At the r2SCAN+U level, CoRb3O3 in P6_3/m, No. 176 shows a volume of the conventional unit cell of 321.6 Å³ and a number of formula units Z of 2.
According to r2SCAN+SOC, InLu2Ge in Amm2, No. 38 has a volume of the conventional unit cell (8 atoms) of 188.4 Å³ and a volume per atom of 23.55 Å³.
At the PET-OMat-S (machine-learned potential) level, MoWCr2N4 in Cm, No. 8 shows a volume of the conventional unit cell of 147.6 Å³ and a number of formula units Z of 2.
At the HSE06 hybrid DFT level, BaCoIrO6 in P312 shows a volume of the conventional unit cell (Z = 1) of 125.5 Å³.
According to HSE06+D3(BJ), PtI2Br2 in P2/m has a volume of the conventional unit cell (Z = 1) of 139.8 Å³ and a volume per atom of 27.96 Å³.
At the DFT (PBEsol) level, CaMg2Te3 in Immm shows a volume of the conventional unit cell of 331.9 Å³ and a number of formula units Z of 2.
At the rev-vdW-DF2 level, Ba2AgAuO4 in C2/m shows a volume of the conventional unit cell (Z = 2) of 296.8 Å³.
According to DFT-LDA, C2SiN4 in Pm has a volume of the conventional unit cell of 102.6 Å³ and a number of formula units Z of 2.
At the DFT (PBE) level, Li2PtGa in F-43m shows a volume of the conventional unit cell (Z = 4) of 223.1 Å³.
According to r2SCAN meta-GGA, AuKO in I4/mmm, No. 139 has a volume of the conventional unit cell (Z = 8) of 519.6 Å³.
At the r2SCAN+rVV10 level, BeAg2SiS4 in I-4, No. 82 shows a volume of the conventional unit cell (Z = 2) of 301.8 Å³.
According to r2SCAN meta-GGA, Al3B8 in Pmmm, No. 47 has a volume of the conventional unit cell of 99.44 Å³ and a number of atoms in the cell of 11.